First-principles data

| Crystal | Symmetry | Method | Result |
|---|---|---|---|
| DyRuSi | Pnma | r2SCAN meta-GGA | unit-cell volume (Z = 4) 212.3 Å³ |
| ZrSi2 | P6222, hexagonal | r2SCAN meta-GGA | volume of the conventional unit cell 149.6 Å³; number of formula units Z 3; volume per atom 16.62 Å³ |
| zincblende BN | - | SCAN | unit cell volume (Z = 4) 46.88 Å³ |
| CeO2 | P42/mnm, tetragonal | DFT (PBEsol) | volume of the conventional unit cell 93.75 Å³; number of atoms in the cell 6; volume per atom 15.63 Å³ |
| Zr6AlO | R-3, rhombohedral | DFT-LDA | unit cell volume (hexagonal axes) 449.3 Å³; number of atoms in the cell 24 |
| NaOH·3H2O | P21, monoclinic | r2SCAN+rVV10 | unit cell volume 199.9 Å³; number of formula units Z 2 |
| MgSiO3 | Imm2, orthorhombic | DFT (PBEsol) | conventional cell volume (20 atoms) 173.0 Å³ |
| ordered Sc0.25In0.5Ga0.25N | P3m1, trigonal | PET-OMAD-S+D3(BJ) (machine-learned potential) | cell volume V 110.9 Å³; number of atoms in the cell 8 |